DFT results

| Compound | Symmetry | Method | Result | expt. |
|---|---|---|---|---|
| Rb4PdSbCl12 | P4/mmm, #123 | r2SCAN+rVV10 | energy above hull (E_hull) 0.0 meV/atom; cohesive energy Ec 3.04 eV per atom; Fermi-level density of states 0.23 per eV per atom; bare electronic specific heat coefficient γ 9.9 mJ/(mol K²); volumetric mass density 3.39 g/cm3; ΔHf (incl. SOC) -1.573 eV per atom | - |
| Pt12Sn3Bi | P4/mmm | DFT (r2SCAN) | energy above hull (E_hull) 49 meV/atom; cohesive energy Ec 5.29 eV per atom; Fermi-level density of states 0.27 per eV per atom; bare electronic specific heat coefficient γ 10.4 mJ/(mol K²); volumetric mass density 18.12 g/cm3; ΔHf (incl. SOC) -0.223 eV per atom | - |
| V4Mn3Ni | Pmmm, #47 | DFT (r2SCAN) | energy above hull (E_hull) 56 meV/atom; cohesive energy Ec 4.29 eV per atom; Fermi-level density of states 0.69 per eV per atom; bare electronic specific heat coefficient γ 12.88 mJ/(mol K²); volumetric mass density 6.83 g/cm3 | - |
| Ti2TaIr | P4_2/mmc, #131 | DFT (r2SCAN) | energy above hull (E_hull) 0.0 meV/atom; cohesive energy Ec 6.71 eV per atom; Fermi-level density of states 0.68 per eV per atom; bare electronic specific heat coefficient γ 6.44 mJ/(mol K²); volumetric mass density 12.09 g/cm3; ΔHf (incl. SOC) -0.614 eV per atom | - |
| Ba2Pd4As3P | P-4m2, #115 | DFT (r2SCAN) | energy above hull (E_hull) 34 meV/atom; cohesive energy Ec 4.08 eV per atom; Fermi-level density of states 0.56 per eV per atom; bare electronic specific heat coefficient γ 13.2 mJ/(mol K²); volumetric mass density 7.64 g/cm3 | - |
| Y3Cr2N6 | C2/m | DFT (r2SCAN) | energy above hull (E_hull) 140 meV/atom; cohesive energy Ec 5.61 eV per atom; Fermi-level density of states 0.45 per eV per atom; bare electronic specific heat coefficient γ 11.7 mJ/(mol K²); volumetric mass density 5.73 g/cm3 | - |
| AgSBr | C2/m, #12 | r2SCAN+rVV10 | energy above hull (E_hull) 53 meV/atom; cohesive energy Ec 2.81 eV per atom; Fermi-level density of states 0.34 per eV per atom; bare electronic specific heat coefficient γ 2.40 mJ/(mol K²); volumetric mass density 5.10 g/cm3 | - |
| YbIrO3 | Cmcm, #63 | DFT (r2SCAN) | energy above hull (E_hull) 93 meV/atom; cohesive energy Ec 5.62 eV per atom; Fermi-level density of states 0.84 per eV per atom; bare electronic specific heat coefficient γ 9.90 mJ/(mol K²); volumetric mass density 12.29 g/cm3; ΔHf (incl. SOC) -2.128 eV per atom | - |
| Ba2BiCu3O6 | P4/mmm, #123 | DFT (r2SCAN) | energy above hull (E_hull) 36 meV/atom; cohesive energy Ec 4.49 eV per atom; Fermi-level density of states 0.17 per eV per atom; bare electronic specific heat coefficient γ 4.7 mJ/(mol K²); volumetric mass density 7.06 g/cm3; ΔHf (incl. SOC) -1.521 eV per atom | - |
| HfZr4O | C2/c, #15 | DFT (r2SCAN) | energy above hull (E_hull) 24 meV/atom; cohesive energy Ec 6.33 eV per atom; Fermi-level density of states 0.49 per eV per atom; bare electronic specific heat coefficient γ 6.90 mJ/(mol K²); volumetric mass density 7.85 g/cm3; ΔHf (incl. SOC) -0.999 eV per atom | - |
| Sc3NiPd2 | P-3m1 | DFT (r2SCAN) | energy above hull (E_hull) 14 meV/atom; cohesive energy Ec 4.90 eV per atom; Fermi-level density of states 0.62 per eV per atom; bare electronic specific heat coefficient γ 8.76 mJ/(mol K²); volumetric mass density 6.55 g/cm3 | - |
| TaRuP | P-62m, #189 | DFT (r2SCAN) | energy above hull (E_hull) 92 meV/atom; cohesive energy Ec 6.63 eV per atom; Fermi-level density of states 0.69 per eV per atom; bare electronic specific heat coefficient γ 4.86 mJ/(mol K²); volumetric mass density 12.33 g/cm3; ΔHf (incl. SOC) -0.750 eV per atom | - |
| Hf3C2O | C2/m, #12 | DFT (r2SCAN) | energy above hull (E_hull) 46 meV/atom; cohesive energy Ec 7.86 eV per atom; Fermi-level density of states 0.24 per eV per atom; bare electronic specific heat coefficient γ 3.36 mJ/(mol K²); volumetric mass density 12.94 g/cm3; ΔHf (incl. SOC) -1.665 eV per atom | - |
| HoB6 (holmium hexaboride) | Pm-3m, #221 | DFT (r2SCAN) | energy above hull (E_hull) 40 meV/atom; Fermi-level density of states 0.11 per eV per atom; bare electronic specific heat coefficient γ 1.82 mJ/(mol K²); volumetric mass density 5.63 g/cm3 | density = 5.52 g/cm³ |
| Ta2Pd4Pt | C2/m | DFT (r2SCAN) | energy above hull (E_hull) 45 meV/atom; cohesive energy Ec 5.94 eV per atom; Fermi-level density of states 0.49 per eV per atom; bare electronic specific heat coefficient γ 8.05 mJ/(mol K²); volumetric mass density 15.05 g/cm3; ΔHf (incl. SOC) -0.511 eV per atom | - |
| Sr3Ag2 | P4/mbm | DFT (r2SCAN) | energy above hull (E_hull) 9 meV/atom; cohesive energy Ec 2.45 eV per atom; Fermi-level density of states 0.78 per eV per atom; bare electronic specific heat coefficient γ 9.20 mJ/(mol K²); volumetric mass density 4.58 g/cm3 | - |
| AuAlTe | C2/m, #12 | r2SCAN+rVV10 | energy above hull (E_hull) 59 meV/atom; cohesive energy Ec 3.70 eV per atom; Fermi-level density of states 0.08 per eV per atom; bare electronic specific heat coefficient γ 0.60 mJ/(mol K²); volumetric mass density 8.00 g/cm3; ΔHf (incl. SOC) -0.347 eV per atom | - |
| La4IrPt2 | C2/m, #12 | DFT (r2SCAN) | energy above hull (E_hull) 56 meV/atom; cohesive energy Ec 5.85 eV per atom; Fermi-level density of states 0.62 per eV per atom; bare electronic specific heat coefficient γ 10.22 mJ/(mol K²); volumetric mass density 9.02 g/cm3; ΔHf (incl. SOC) -0.925 eV per atom | - |
| CrNi14Ir | Amm2, #38 | DFT (r2SCAN) | energy above hull (E_hull) 57 meV/atom; cohesive energy Ec 4.71 eV per atom; Fermi-level density of states 1.10 per eV per atom; bare electronic specific heat coefficient γ 41.4 mJ/(mol K²); volumetric mass density 10.08 g/cm3; ΔHf (incl. SOC) 0.024 eV per atom | - |
| Ti10Sn6B | P-31m | DFT (r2SCAN) | energy above hull (E_hull) 0.0 meV/atom; cohesive energy Ec 4.75 eV per atom; Fermi-level density of states 0.73 per eV per atom; bare electronic specific heat coefficient γ 29.2 mJ/(mol K²); volumetric mass density 6.52 g/cm3; ΔHf (incl. SOC) -0.479 eV per atom | - |
| ordered Hf0.5Zr0.5As | P-3m1, #164 | DFT (r2SCAN) | energy above hull (E_hull) 0.0 meV/atom; cohesive energy Ec 5.69 eV per atom; Fermi-level density of states 0.31 per eV per atom; bare electronic specific heat coefficient γ 1.48 mJ/(mol K²); volumetric mass density 8.65 g/cm3; ΔHf (incl. SOC) -1.243 eV per atom | - |
| Mg4IrZn | I4/mcm, #140 | DFT (r2SCAN) | energy above hull (E_hull) 64 meV/atom; cohesive energy Ec 2.81 eV per atom; Fermi-level density of states 0.44 per eV per atom; bare electronic specific heat coefficient γ 6.18 mJ/(mol K²); volumetric mass density 5.14 g/cm3; ΔHf (incl. SOC) -0.230 eV per atom | - |
| RhPt6Sb | P4/mmm, #123 | DFT (r2SCAN) | energy above hull (E_hull) 93 meV/atom; cohesive energy Ec 5.31 eV per atom; Fermi-level density of states 1.01 per eV per atom; bare electronic specific heat coefficient γ 18.96 mJ/(mol K²); volumetric mass density 18.31 g/cm3; ΔHf (incl. SOC) -0.034 eV per atom | - |
| MgPd14Ag | Amm2, #38 | DFT (r2SCAN) | energy above hull (E_hull) 27 meV/atom; cohesive energy Ec 3.99 eV per atom; Fermi-level density of states 1.05 per eV per atom; bare electronic specific heat coefficient γ 39.5 mJ/(mol K²); volumetric mass density 11.12 g/cm3 | - |